DFT results

scandium palladium silicide Sc3Pd4Si4 in Immm
functional: DFT-r2SCAN
mean interband ε2 from 800 to 2500 nm: 20

defect chalcopyrite HgGa2Te4, absolute temperature 600 K
functional: r2SCAN+rVV10
lattice thermal conductivity: 0.90 W/(m K)
isotopically pure lattice thermal conductivity: 0.91 W/(m K)
lattice thermal conductivity in 100 nm grains: 0.61 W/(m K)
lattice thermal diffusivity: 0.70 mm²/s
isochoric heat capacity: 1.29 MJ/(m³ K)
heat capacity weighted anharmonic linewidth percent of frequency: 3.5

Tl/In2AsP(001) metal-semiconductor junction
functional: DFT-r2SCAN
interface energy: 0.654 J/m²

AlInP2(100) [zincblende (110)] on top of BaHBr(101)
functional: r2SCAN+rVV10
work of separation: 0.81 J/m²
shortest distance across: 1.72 Å
interface dipole: 1.54 eV

strontium cerium silver selenide SrCeAgSe3 in Cmcm
functional: DFT-HSE06
theoretical least direct gap: 2.61 eV

beta-Y2Si2O7
functional: HSE06 (on a learned potential's structures, which DFT didn't relax again where its forces were small, with any size correction from that potential's own relaxations, and in HSE06's lattice)
migration barrier for interstitial Cu along the easiest path, by HSE06: 0.436 eV

YRhIr in Imma, (101) surface, ending in Ir over Y and, on the other side, ending in Y over Rh2Ir
functional: DFT-r2SCAN
mean surface energy: 2.16 J/m²
mean tensile surface stress averaged over directions: 3.3 N/m

strontium neptunium nitride Sr4NpN5 in I4
functional: DFT-HSE06
theoretical band gap: 2.30 eV

C4H12O3P2 in C2/c
functional: r2SCAN+rVV10
remark: without LO-TO splitting
highest zone-center phonon frequency: 3162 cm-1

bismuth titanium oxide Bi4Ti3O12 in I-43d
functional: r2SCAN, from the elastic constants
longitudinal sound speed of a polycrystal: 3.70 km/s
shear sound speed of a polycrystal: 2.23 km/s
Debye temperature from the elastic constants: 287 K

Pnma SrH2(100) on Immm K2PtS2(011)
functional: r2SCAN+rVV10 with HSE06 band edges
valence offset (film less substrate): -1.02 eV
conduction offset (film less substrate): 0.78 eV

LaCoInGaBi in P-1, Pmmm-type ordering
functional: DFT-r2SCAN
theoretical band gap: 0.00 eV

indium sulfide In2S3 in I4_1md, electron carriers
functional: r2SCAN+SOC
Seebeck coefficient at 600 K (doping 1e+18 per cm³): -435 μV/K
Seebeck coefficient at 600 K (doping 1e+19 per cm³): -242 μV/K
Seebeck coefficient at 600 K (doping 1e+20 per cm³): -89 μV/K

titanium zirconium molybdenum selenide Ti2ZrMoSe8 in C2/m
functional: DFT-HSE06
net magnetic moment: 0.18 μB/atom

TlGaTe2 in Ama2
functional: PET-MAD-S 1.6 (machine-learned potential)
formation energy: -0.36 eV/atom

BaZn2Si2O7 in Cmcm, substitutional P on the Si site, at the defect's most favorable μ limit
functional: r2SCAN with HSE06 band edges
formation energy with Fermi level in mid gap: -0.08 eV